Calculated properties

We ran r2SCAN on the (100) surface of AgCd2GaS4 (space group Pmn21) (ending in AgGaS2 over S, from the bulk band edges) and found that its valence band maximum below the vacuum level is 6.2 eV.

We ran r2SCAN+U on Sr3Fe2O5(1 0 1) (space group Immm) (terminated by half a plane of Sr, with Sr and O beneath, from the bulk band edges) and found that its valence band maximum below the vacuum level is 1.9 eV.

We ran r2SCAN+D4 on NaCuF3(0 0 1) (space group Pnma) (10.7 Å thick layer) and found that its valence band maximum below the vacuum level is 6.5 eV.

We ran vdW-DF3-opt1 on hexagonal YH3O3(0001) (5.2 Å thick layer) and found that its valence band maximum below the vacuum level is 5.7 eV.

When Li5NbO5(0 1 0) (space group C2/m) (Li5NbO5-terminated, with Li5NbO5 beneath, from the bulk band edges) is calculated with HSE06, the valence band maximum below the vacuum level is 6.5 eV.

We ran PBEsol on the (001) surface of Ba3GeO (space group Pnma) (7.4 Å film) and found that its valence band maximum below the vacuum level is 1.9 eV.

When SrS3(1 0 0) (space group P-42_1m) (S-terminated, with SrS beneath, from the bulk band edges) is calculated with HSE06, the valence band maximum below the vacuum level is 6.3 eV.

We ran HSE06 on MgNiO3(01-12) (space group R-3) (O-terminated, with O and Mg beneath, from the bulk band edges) and found that its valence band maximum below the vacuum level is 7.7 eV.

We ran HSE06 on the (101) surface of KTlBr4 (space group Pnna) (ending in Br over Tl, Br, Br, Br and K, from the bulk band edges) and found that its valence band maximum below the vacuum level is 8.6 eV.

When the (001) surface of SiGe (space group P4122) (12.5 Å film, hydrogen-capped) is calculated with HSE06, the valence band maximum below the vacuum level is 5.2 eV.

We ran r2SCAN+rVV10 on ordered BeSe0.5S0.5(1 0 2) (space group I-42d) and found that its valence band maximum below the vacuum level is 6.5 eV.

When the (010) surface of FeB2O4 (space group P-1) (ending in O over B, from the bulk band edges) is calculated with r2SCAN+U, the valence band maximum below the vacuum level is 6.3 eV.

When MgS2O7(1 0 1) (space group P-1) (terminated by 2 O, with SO2 beneath, from the bulk band edges) is calculated with r2SCAN, the valence band maximum below the vacuum level is 9.3 eV.

When Sr4PbS5(1 0 0) (space group I4/mmm) (8.4 Å thick layer) is calculated with PBEsol, the valence band maximum below the vacuum level is 4.4 eV.

When LaBO3(0 0 1) (space group Pnma) (O-terminated, with La beneath, from the bulk band edges) is calculated with HSE06, the valence band maximum below the vacuum level is 6.1 eV.

When the (01-12) surface of La4Ti3O12 (space group R-3) (ending in TiO over O, from the bulk band edges) is calculated with HSE06, the valence band maximum below the vacuum level is 6.4 eV.

When CaPb4S5(1 0 0) (space group Immm) (8.3 Å thick layer) is calculated with HSEsol, the valence band maximum below the vacuum level is 4.9 eV.

When WOF3(0 0 1) (space group P2_12_12_1) (terminated by half a plane of F, with W beneath, from the bulk band edges) is calculated with r2SCAN+U, the valence band maximum below the vacuum level is 7.4 eV.

We ran LDA on As substituting for S (site 2 of 2) in a sheet of Mo2S2SeTe (12.5% As) (remark: doubtful) and found that its valence band maximum below the vacuum level is 5.1 eV.

We ran r2SCAN on the (11-20) surface of Mg2CdZnO4 (space group P3m1) (8.3 Å film) and found that its valence band maximum below the vacuum level is 5.7 eV.

When LaNiSb(1 0 0) (space group F-43m) (LaSb-terminated, with Ni beneath, from the bulk band edges) is calculated with r2SCAN, the valence band maximum below the vacuum level is 3.3 eV.

When inverse spinel MgIn2O4(2 1 0) (space group P4_122) (terminated by half a plane of Mg2O4, with MgIn3O4 beneath, from the bulk band edges) is calculated with HSE06, the valence band maximum below the vacuum level is 7.3 eV.

When Ba3Si4(1 0 0) (space group P4_2/mnm) (terminated by half a plane of Ba, with Si beneath, from the bulk band edges) is calculated with HSE06 (remark: The ionisation energy lies outside the usual range, so it may be wrong), the valence band maximum below the vacuum level is 1.9 eV.

When chalcopyrite AgAlS2(1 1 0) (S-terminated, with AgAl beneath, from the bulk band edges) is calculated with HSE06, the valence band maximum below the vacuum level is 6.9 eV.